DFT results

Q: What does SG4 give for BaSr2TaN3 (Amm2) (remark: doubtful)?
A: The direction-averaged hole mass m_h (harmonic mean) is 1.129 m_e.

Task: estimate the TASK result for PbCsP (R3m).
Answer: direction-averaged hole mass m_h (harmonic mean) 0.762 m_e

Task: estimate the DFT (PBEsol) result for InPdTiLi (F-43m).
Answer: direction-averaged hole mass m_h (harmonic mean) 1.025 m_e, arithmetic mean of the Voigt and Reuss shear moduli 58.89 GPa, VRH Young's modulus 151.4 GPa, C11 159.6 GPa and C12 96.91 GPa

Q: What does DFT (PBEsol) give for Mn3BeTe4 (P-4m2) (+0.75% uniaxial strain along [110])?
A: The direction-averaged hole mass m_h (harmonic mean) is 0.699 m_e, the maximum spin magnetic moment on a single atom is 4.090 Bohr magnetons, the total energy per atom referenced to zero strain is 0.111 meV per atom and the uniaxial tensile stress (negative in compression) is 0.190 GPa.

Task: estimate the DFT (PBEsol) result for SnRbAs (R3m).
Answer: direction-averaged hole mass m_h (harmonic mean) 0.232 m_e, arithmetic mean of the Voigt and Reuss shear moduli 17.05 GPa, VRH Young's modulus 42.38 GPa, C11 55.38 GPa and C12 17.30 GPa

Q: What does DFT (PBEsol) give for Ga2MnS2Se2 (P1)?
A: The direction-averaged hole mass m_h (harmonic mean) is 0.424 m_e, the arithmetic mean of the Voigt and Reuss shear moduli is 21.45 GPa, the VRH Young's modulus is 54.53 GPa, the maximum spin magnetic moment on a single atom is 4.102 Bohr magnetons, the Poisson's ratio (Hill) is 0.271 and the polycrystalline P-wave velocity is 3.948 km s⁻¹.

Task: estimate the r2SCAN meta-GGA result for ZrHf2SiC4 (P3m1).
Answer: direction-averaged hole mass m_h (harmonic mean) 0.935 m_e

Task: estimate the PBEsol+D3(BJ) result for ordered Cs0.5Na0.5Br (P4/nmm) (on the lattice of CsAgBr2).
Answer: direction-averaged hole mass m_h (harmonic mean) 0.996 m_e

Q: What does r2SCAN-L give for Zn3MgCsP3 (Pmm2)?
A: The direction-averaged hole mass m_h (harmonic mean) is 0.476 m_e.

Q: What does DFT (PBEsol) give for AgLi4Cl5 (R-3m)?
A: The direction-averaged hole mass m_h (harmonic mean) is 2.551 m_e, the arithmetic mean of the Voigt and Reuss shear moduli is 16.34 GPa, the VRH Young's modulus is 42.74 GPa, the C11 is 58.73 GPa and the C12 is 22.65 GPa.

Task: estimate the r2SCAN meta-GGA result for Mg4SSe2Te (Aem2) (remark: doubtful).
Answer: direction-averaged hole mass m_h (harmonic mean) 0.690 m_e

Q: What does rVV10 give for 2H-MoTe2 (+0.75% biaxial strain in the (11-20) plane)?
A: The direction-averaged hole mass m_h (harmonic mean) is 1.442 m_e, the total energy per atom referenced to zero strain is 0.787 meV per atom and the average in-plane normal stress (+ tensile, − compressive) is 0.621 GPa.

Task: estimate the DFT (PBEsol) result for K4CdAs2 (R-3m).
Answer: direction-averaged hole mass m_h (harmonic mean) 1.877 m_e

Task: estimate the DFT-LDA result for Be2HgMgTe4 (P3m1).
Answer: direction-averaged hole mass m_h (harmonic mean) 0.232 m_e

Q: What does r2SCAN+D3(BJ) give for In2MgSe2S2 (P1)?
A: The direction-averaged hole mass m_h (harmonic mean) is 0.514 m_e.

Q: What does r2SCAN+rVV10 give for CSe2 (Pa-3) (at 6 GPa)?
A: The direction-averaged hole mass m_h (harmonic mean) is 0.621 m_e.

Task: estimate the DFT (PBEsol) result for LaTeO3F (P-1).
Answer: direction-averaged hole mass m_h (harmonic mean) 1.559 m_e, arithmetic mean of the Voigt and Reuss shear moduli 16.17 GPa, VRH Young's modulus 40.75 GPa, highest zone-center phonon frequency of the computed cell 760.0 cm-1, Poisson's ratio (Hill) 0.260 and polycrystalline P-wave velocity 3.223 km s⁻¹

Task: estimate the r2SCAN meta-GGA result for Ag2BeI4 (I-42m).
Answer: direction-averaged hole mass m_h (harmonic mean) 0.641 m_e

Task: estimate the vdW-DF3-opt2 result for AlGaCu2S4 (I-4) (+3% uniaxial strain along [110]).
Answer: direction-averaged hole mass m_h (harmonic mean) 0.583 m_e

Task: estimate the DFT (PBEsol) result for Mn2Mg2S3Se (Cm) (+1% uniaxial strain along [001]) (remark: doubtful).
Answer: direction-averaged hole mass m_h (harmonic mean) 1.203 m_e

Q: What does r2SCAN+D3(BJ) give for Bi2BaS6 (P-31m)?
A: The direction-averaged hole mass m_h (harmonic mean) is 1.837 m_e.

Q: What does DFT (PBEsol) give for Zn2MgBeTe4 (P-42m)?
A: The direction-averaged hole mass m_h (harmonic mean) is 0.333 m_e, the arithmetic mean of the Voigt and Reuss shear moduli is 21.80 GPa, the VRH Young's modulus is 56.86 GPa, the highest zone-center phonon frequency of the computed cell is 419.8 cm-1, the ΔE_mix vs. P-43m BeZn3Te4 and P-43m BeMg3Te4 is 13.90 meV per atom and the Poisson's ratio (Hill) is 0.304.

Task: estimate the r2SCAN meta-GGA result for cubic CaSiO3 perovskite (-1.5% biaxial strain in the (001) plane) (remark: doubtful).
Answer: direction-averaged hole mass m_h (harmonic mean) 0.893 m_e

Task: estimate the LAK result for InGaSTe (Ima2) (at 4.5 GPa).
Answer: direction-averaged hole mass m_h (harmonic mean) 0.261 m_e

Task: estimate the AM05 result for Y2SeS2 (C2/c) (remark: doubtful).
Answer: direction-averaged hole mass m_h (harmonic mean) 0.746 m_e

Q: What does r2SCAN meta-GGA give for ordered CaSe0.8Te0.2 (I4/m)?
A: The direction-averaged hole mass m_h (harmonic mean) is 0.421 m_e.

Q: What does DFT-LDA give for CdBaSe2O6 (R-3)?
A: The direction-averaged hole mass m_h (harmonic mean) is 2.442 m_e.

Q: What does r2SCAN+D3(BJ) give for C51H33Cl3O4S4 (P1) (at 2 GPa) (remark: doubtful: the cell isn't fully relaxed)?
A: The direction-averaged hole mass m_h (harmonic mean) is 3.824 m_e.

Task: estimate the r2SCAN-L result for Be4Na4AsP3 (I4mm).
Answer: direction-averaged hole mass m_h (harmonic mean) 0.389 m_e and ΔE_mix vs. P4/nmm NaBeP and P4/nmm NaBeAs 1.975 meV per atom

Task: estimate the r2SCAN+D3(BJ)-ATM result for ilmenite SnCdO3 (-2.4% uniaxial strain along [1-100]) (remark: doubtful).
Answer: direction-averaged hole mass m_h (harmonic mean) 2.555 m_e

Q: What does r2SCAN meta-GGA give for Sr2MnTeO6 (I4/m) (remark: not the ground state; doubtful)?
A: The direction-averaged hole mass m_h (harmonic mean) is 1.005 m_e.

Q: What does DFT-LDA give for ordered Sn1.5Ge1.5Cl8 (P1) (+1.5% uniaxial strain along [100])?
A: The direction-averaged hole mass m_h (harmonic mean) is 1.337 m_e.